Calculations on ordered InBr₀.₈I₀.₂ [C2/m, #12] with PET-MAD-S 1.6 (machine-learned potential) yield a unit cell volume of 741.7 Å³ and a number of atoms in the cell of 20.
Calculations on Bi₄AsTe₂Se₂Br [Cm, #8] with r²SCAN+rVV10 yield a unit-cell volume (Z = 2) of 637.1 Å³.
Calculations on WPtS₄ [P2/m, #10] with rVV10 yield a unit-cell volume of 118.3 Å³ and a number of formula units Z of 1.
With DFT-r2SCAN, we obtain for HfTi2ZrO8 [P422] a unit cell volume of 125.3 Å³ and a number of formula units Z of 1.
With PET-OMat-S (machine-learned potential), we obtain for Ti2SiGe [Pmmm] a unit cell volume of 61.86 Å³ and a number of formula units Z of 1.
Calculations on Pb2FeNbO6 [P4/mmm] with DFT-PBE (remark: not the ground state) yield a conventional cell volume (Z = 1) of 130.4 Å³.
With DFT-r2SCAN, we obtain for Sc₃Ni₄Zn [R3̄m, #166] a unit-cell volume (hexagonal axes) of 348.0 Å³, a number of atoms in the cell of 24 and a volume per atom of 14.50 Å³.
With DFT-r2SCAN, we obtain for Ba₃Y₄O₉ [R3, #146] a volume of the unit cell (hexagonal axes, 48 atoms) of 818.8 Å³.